| formula | symmetry | case | functional | remark | result | lab value |
|---|---|---|---|---|---|---|
| AlCo2Si | P4/mmm, tetragonal | - | r²SCAN | - | optical absorption per unit volume of a small spherical particle in water between 400 and 700 nm 13 μm²/μm³; optical absorption per unit volume of a small spherical particle in water between 700 and 1350 nm 12 μm²/μm³ | - |
| CaPdP | P63/mmc | - | PET-OMat-S (machine-learned potential) | - | c44 27.26 GPa; Poisson's ratio (Hill) 0.341; longitudinal acoustic velocity (polycrystalline average) 4.858 km s⁻¹; transverse elastic wave velocity in the polycrystal 2.389 km s⁻¹; elastic Debye temperature θ_D 292.5 K | - |
| KS2Tb | R-3m, rhombohedral | point defect F_S, in the growth limit that most favours this defect | r2SCAN+rVV10 with HSE06 band edges | - | formation energy with the Fermi level at midgap -0.37 eV | - |
| AgHoS2 | P41212, tetragonal | - | r²SCAN | - | 4d-projected electron count per Ag site in the occupied bands 9.8; band center ε_4d − E_VBM of occupied Ag states -3.56 eV; 5d-projected electron count per Ho site in the occupied bands 1.8; 3p-projected electron count per S site in the occupied bands 4.8; band center ε_3p − E_VBM of occupied S states -3.06 eV | - |
| Sr2CuSn3 | Fmmm | - | r²SCAN | - | Fermi-level DOS including spin-orbit effects 0.20 per eV per atom | - |
| SrCa2WN4 | Pmn21 | - | r²SCAN | - | mean Sr on-site force constant 123 N/m; mean Ca on-site force constant 140 N/m; mean W on-site force constant 765 N/m; mean N on-site force constant 240 N/m | - |
| Al4CuRu2 | R-3m, rhombohedral | - | PBEsol+DMFT | - | computed E_g 0.0 eV | - |
| K2LaO12Pu3 | C2/m, monoclinic | - | r2SCAN+U | - | saturation magnetization 0.12 T | - |
| SrOsIrSe6 | P312 | - | GGA-PBEsol | - | lowest optical-branch frequency at the BZ center (negative for an imaginary mode) -43.67 cm^-1 | - |
| Mn2FePd5 | I4/mmm | - | r²SCAN | - | average interband dielectric loss factor ε″ over the 800–2500 nm band 43 | - |
| TaMnIrGa | F-43m | - | r²SCAN | - | dE_g/dP -7.0 meV/GPa; computed change in band gap per unit volumetric strain 1.78 eV; computed rate of change of the minimum vertical gap with the natural logarithm of volume -0.61 eV; hydrostatic bulk modulus 255 GPa | - |
| LiSrLuS3 | C2/m | - | r2SCAN shifted to the HSE06 gap | - | long-wavelength refractive index 2.25; optical dielectric constant 5.07; 589 nm refractive index 2.35; birefringence Δn at long wavelengths 0.057; Δn(589 nm) 0.069; constringence 17 | - |
| NaGeVO5 | P21/c | (11-1) surface | r2SCAN+rVV10 | - | surface energy σ 0.8 J/m^2 | - |
| Ge4Yb5 | Pnma, orthorhombic | - | r²SCAN | - | 5d-projected electron count per Yb site in the occupied bands 1.8; occupied Yb 5d band center relative to the Fermi level -2.85 eV; 4f-projected electron count per Yb site in the occupied bands 13.6; occupied Yb 4f band center relative to the Fermi level -0.71 eV; 4s-projected electron count per Ge site in the occupied bands 1.2; occupied Ge 4s band center relative to the Fermi level -8.15 eV | - |
| Ni3Se2(10-11)/AgLaOS(001), coincidence cell 4 | - | - | r2SCAN+rVV10 with HSE06 band edges | this method failed a lab check: a barrier's change between two metals on one substrate | Schottky barrier to the conduction band 1.97 eV; Schottky barrier to the valence band 0.424 eV | - |
| SrZrWO6 | P312 | - | LDA | doubtful: it includes the strain energy of another functional's geometry | formation enthalpy -3.2 eV per atom | - |
| GeMnNi2O6 | R3, rhombohedral | - | r2SCAN+U | - | absolute value of the nuclear quadrupole coupling constant of germanium 10.2 MHz; highest Ge NQR frequency 1.71 MHz | - |
| melilite-type Ba2FeGe2O7 | - | (100)-oriented surface, top layer Ba, then O and GeO | r2SCAN+U | - | direction-averaged surface stress (tensile positive) -0.5 N/m | - |
| Ce2ILaO4 | P4/mmm, tetragonal | - | r2SCAN+U | - | electric field gradient V_zz at La -1.40 ×10²¹ V/m²; EFG asymmetry parameter η at the La site 0.00; absolute value of the nuclear quadrupole coupling constant of lanthanum 6.97 MHz; highest La NQR frequency 1.49 MHz; electric field gradient V_zz at O -1.15 ×10²¹ V/m²; EFG asymmetry parameter η at the O site 0.06 | - |
| F5HgZn | C2/c, monoclinic | - | r²SCAN | - | real dielectric function ε_1(633 nm) 0.16; imaginary part of the relative permittivity at 633 nm 1.8 | - |
| amorphous Nb0.7Mg0.3O2.05 on 4H-SiC | - | - | r2SCAN with hybrid band edges | a learned potential made the glass; this method failed a lab check: barrier for electrons | CBO (Nb0.7Mg0.3O2.05 − 4H-SiC) -0.183 eV | - |
| C4H9NO3 | P212121, orthorhombic | - | HSE | - | computed direct gap E_g^dir 7.01 eV; computed band gap with SOC 7.00 eV | - |
| Ti2Mn3Si | P63/mmc | - | r²SCAN | - | absolute value of the nuclear quadrupole coupling constant of manganese 34.2 MHz; highest Mn NQR frequency 10.1 MHz; electric field gradient V_zz at Si -2.63 ×10²¹ V/m²; EFG asymmetry parameter η at the Si site 0.51 | - |
| Ni2P3Ti4 | Amm2, orthorhombic | - | r²SCAN | - | bulk resistivity times mean free path along the axis where the product is largest 38.0 ×10⁻¹⁶ Ω m² | - |
| CdMoTeO6 | P-421m | Te on Mo's site | r2SCAN+rVV10 with HSE06 band edges | - | charge-state transition level (2+/0) referenced to the VBM 1.09 eV; charge-state transition level (2+/0) under the CBM 3.23 eV; charge-state transition level (0/2−) referenced to the VBM 2.63 eV; charge-state transition level (0/2−) under the CBM 1.69 eV | - |
| BeSiB2P4 | I-4 | - | r²SCAN | - | volume 14 Å^3/atom | - |
| As3Bi | Pmm2, orthorhombic | - | r2SCAN+rVV10 | - | L* value 84; color coordinate a* 0.00; b* -3; chroma (C*_ab) 3 | - |
| FFeO | P21/c, monoclinic | - | r2SCAN+U | - | energy above the convex hull 14 meV per atom; density ρ 4.58 g/cm3 | FFeO (rutile, P42/mnm): density = 4.55 g/cm³ (single crystal, X-ray density, X-ray cell) |
| C10H16I2N2O2 | P21/c, monoclinic | - | r2SCAN+rVV10 | - | energy above the convex hull 116 meV per atom; cohesive energy E_c 4.46 eV per atom; density ρ 2.21 g/cm3; spin-orbit-corrected formation energy per atom -0.310 eV per atom | - |
| ScRh3(111)/rhombohedral Al2O3(0001) | - | - | r2SCAN+rVV10 | - | minimum interfacial distance 2.29 Å; interfacial dipole 0.55 eV | - |
| N8Si6Sr | Imm2, orthorhombic | - | r²SCAN | - | isochoric specific heat capacity (298 K) 0.587 kJ/(kg K) | - |
| C2GaInTi4 | P-6m2, hexagonal | - | r²SCAN | - | optical absorption per unit volume of a small spherical particle in water between 400 and 700 nm 13 μm²/μm³; optical absorption per unit volume of a small spherical particle in water between 700 and 1350 nm 5.3 μm²/μm³ | - |